Computed values

1. Sr$_{3}$O$_{2}$ (P2$_{1}$/c, monoclinic): r²SCAN unit cell volume (80 atoms) 2047 Å³
2. Ba$_{3}$MnS$_{5}$ (P6$_{3}$/m, hexagonal): r2SCAN+rVV10 unit cell volume 451.4 Å³, number of atoms in the cell 18
3. half-Heusler LiZnP: LDA unit cell volume 175.6 Å³, number of formula units Z 4, volume per atom 14.63 Å³
4. SrMnZrN$_{3}$ (P2$_{1}$/m, monoclinic): MACE-MPA-0 (machine-learned potential) unit cell volume 179.1 Å³, number of atoms in the cell 12
5. ScPd$_{2}$Sb (P6$_{3}$/mmc, hexagonal): r²SCAN unit cell volume 148.9 Å³, number of atoms in the cell 8
6. ZrS$_{2}$ (Fm$\bar{3}$m, cubic): PET-OMat-S (machine-learned potential) unit cell volume (Z = 4) 245.7 Å³
7. ThAl$_{4}$ (Imma, orthorhombic): BEEF-vdW unit cell volume (Z = 4) 408.6 Å³, volume per atom 20.43 Å³
8. Sc$_{3}$HfGa$_{2}$C$_{2}$ (P3m1, trigonal): mBEEF unit cell volume 135.9 Å³, number of atoms in the cell 8
9. Ni3RhSi8 (Pm-3m): GGA-PBEsol unit cell volume (12 atoms) 161.2 Å³, volume per atom 13.44 Å³
10. PtS (P4$_{2}$/mmc, tetragonal): PET-MAD-S 1.6 (machine-learned potential) unit cell volume 74.57 Å³, number of formula units Z 2
11. InGa2AlP4 (I-42m): GFN1-xTB (tight binding) unit cell volume 365.3 Å³, number of formula units Z 2, volume per atom 22.83 Å³
12. Sc2IrO5 (P21/c): r²SCAN unit cell volume (64 atoms) 715.5 Å³
13. rock-salt GeSe: TPSS unit cell volume 174.5 Å³, number of atoms in the cell 8
14. IrSbPS4Cl3 (P-1): r2SCAN+rVV10 unit cell volume 510.4 Å³, number of formula units Z 2, volume per atom 25.52 Å³
15. Ti$_{2}$AuNiAl$_{2}$ (P$\bar{6}$m2, hexagonal): GGA-PBEsol unit cell volume (6 atoms) 89.05 Å³, volume per atom 14.84 Å³
16. LaRhIn4 (Cmcm): r²SCAN unit cell volume 570.0 Å³, number of formula units Z 4